Computed values

crystal, space group, functional, result
clinoenstatite (magnesium metasilicate), -, r²SCAN, volume of the conventional unit cell 415.2 Å³; number of atoms in the cell 40
Ge₃SnO₈, Pmmm, rigid-ion Morse (force field), volume of the conventional unit cell 120.4 Å³; number of formula units Z 1; volume per atom 10.03 Å³
GaNi₉Sc₂, P4/mmm, MACE-MPA-0 (machine-learned potential), volume of the conventional unit cell (12 atoms) 148.4 Å³
ZnCr2O4, Fd-3m, LDA, volume of the conventional unit cell 543.8 Å³; number of formula units Z 8
InLiKAs, R3m, MACE-MPA-0 (machine-learned potential), "volume of the conventional unit cell (hexagonal axes, Z = 3) 346.2 Å³"
Rh2GeAs, Pmn21, r²SCAN, volume of the conventional unit cell (Z = 2) 122.6 Å³
GaKFr₂Cl₆, Fm-3m, r2SCAN+rVV10, volume of the conventional unit cell 1210 Å³; number of atoms in the cell 40; volume per atom 30.26 Å³
NaKHI, P4mm, r²SCAN, volume of the conventional unit cell 127.4 Å³; number of formula units Z 1
Ni₅Pt, P2/m, MACE-MPA-0 (machine-learned potential), volume of the conventional unit cell 70.74 Å³; number of atoms in the cell 6
Ga₂TeS, Cm, PET-OMAD-S+D3(BJ) (machine-learned potential), volume of the conventional unit cell 192.3 Å³; number of formula units Z 2
Pt3In2, P63/mmc, GGA-PBEsol, volume of the conventional unit cell 370.6 Å³; number of atoms in the cell 20
Be₅Cu₃PdRh, R3m, HSE06+D3, volume of the conventional unit cell (hexagonal axes) 289.5 Å³; number of atoms in the cell 30; volume per atom 9.650 Å³
SnCdO₂, P4mm, PBE+D3(BJ), volume of the conventional unit cell (4 atoms) 68.09 Å³; volume per atom 17.02 Å³
K₂RbBr₃, I4/m, r2SCAN+rVV10, volume of the conventional unit cell 1904 Å³; number of formula units Z 8
W₆Ti, R-3m, MACE-MPA-0 (machine-learned potential), "volume of the conventional unit cell (hexagonal axes, Z = 3) 337.1 Å³"
indium antimonide-I, -, r²SCAN, volume of the conventional unit cell (8 atoms) 281.7 Å³